DFT results

[r2SCAN] tetragonal calcium manganese copper germanide Ca2MnCu3Ge4 [P-4m2]: avg. Bader vol. (Ca) = 13.6 Å³, avg. Bader vol. (Mn) = 14.2 Å³, avg. Bader vol. (Cu) = 16.0 Å³, avg. Bader vol. (Ge) = 21.7 Å³
[r2SCAN] orthorhombic intermetallic LaGaAl2 [Amm2]: avg. Bader vol. (La) = 24.0 Å³, avg. Bader vol. (Ga) = 24.1 Å³, avg. Bader vol. (Al) = 20.2 Å³
[r2SCAN] MgSnSe2 [R-3m]: avg. Bader vol. (Mg) = 6.5 Å³, avg. Bader vol. (Sn) = 23.1 Å³, avg. Bader vol. (Se) = 33.6 Å³
[r2SCAN] tetragonal barium rhodium palladium silicide BaRhPdSi2 [I-4m2]: avg. Bader vol. (Ba) = 26.7 Å³, avg. Bader vol. (Rh) = 21.0 Å³, avg. Bader vol. (Pd) = 20.2 Å³, avg. Bader vol. (Si) = 19.1 Å³
[r2SCAN+U] NiPt2O2(AsO4) [C2/c]: avg. Bader vol. (Ni) = 8.9 Å³, avg. Bader vol. (Pt) = 13.5 Å³, avg. Bader vol. (As) = 13.3 Å³, avg. Bader vol. (O) = 10.8 Å³
[r2SCAN] tetragonal barium calcium indium oxide Ba2CaIn2O6 [I4/mmm]: avg. Bader vol. (Ba) = 24.0 Å³, avg. Bader vol. (Ca) = 12.0 Å³, avg. Bader vol. (In) = 12.6 Å³, avg. Bader vol. (O) = 15.1 Å³
[r2SCAN+rVV10] Tl2Sr2US6 [C2/m]: avg. Bader vol. (Tl) = 31.9 Å³, avg. Bader vol. (Sr) = 19.1 Å³, avg. Bader vol. (U) = 17.4 Å³, avg. Bader vol. (S) = 32.7 Å³
[r2SCAN] monoclinic BaCaH2P2O8 [P21/c]: avg. Bader vol. (Ba) = 24.3 Å³, avg. Bader vol. (Ca) = 11.8 Å³, avg. Bader vol. (H) = 1.2 Å³, avg. Bader vol. (P) = 2.8 Å³, avg. Bader vol. (O) = 15.5 Å³
[r2SCAN] tetragonal intermetallic TiPdPt2 [P4/mmm]: avg. Bader vol. (Ti) = 9.0 Å³, avg. Bader vol. (Pd) = 15.1 Å³, avg. Bader vol. (Pt) = 17.9 Å³
[r2SCAN+rVV10] Tl2PdAs2Se6 [P-3]: avg. Bader vol. (Tl) = 29.1 Å³, avg. Bader vol. (Pd) = 15.7 Å³, avg. Bader vol. (As) = 20.4 Å³, avg. Bader vol. (Se) = 28.6 Å³
[r2SCAN+rVV10] triclinic C18H11F5 [P-1]: avg. Bader vol. (C) = 10.1 Å³, avg. Bader vol. (H) = 6.8 Å³, avg. Bader vol. (F) = 14.6 Å³
[r2SCAN] Sc4Ge2O [I4/mmm]: avg. Bader vol. (Sc) = 11.9 Å³, avg. Bader vol. (Ge) = 33.9 Å³, avg. Bader vol. (O) = 11.6 Å³
[r2SCAN+rVV10] La6BiAs5 [C2/m]: avg. Bader vol. (La) = 23.4 Å³, avg. Bader vol. (Bi) = 43.2 Å³, avg. Bader vol. (As) = 36.6 Å³
[r2SCAN] tetragonal intermetallic Nb4Co5Bi5 [I-4]: avg. Bader vol. (Nb) = 15.8 Å³, avg. Bader vol. (Co) = 15.2 Å³, avg. Bader vol. (Bi) = 26.4 Å³
[r2SCAN+rVV10] C16H10F6N2O2Pd [P-1]: avg. Bader vol. (N) = 12.1 Å³, avg. Bader vol. (H) = 6.2 Å³, avg. Bader vol. (Pd) = 16.9 Å³, avg. Bader vol. (C) = 9.2 Å³, avg. Bader vol. (O) = 13.6 Å³, avg. Bader vol. (F) = 15.4 Å³
[r2SCAN] orthorhombic PtAgSbS3 [P212121]: avg. Bader vol. (Ag) = 20.6 Å³, avg. Bader vol. (Pt) = 21.5 Å³, avg. Bader vol. (Sb) = 23.6 Å³, avg. Bader vol. (S) = 22.5 Å³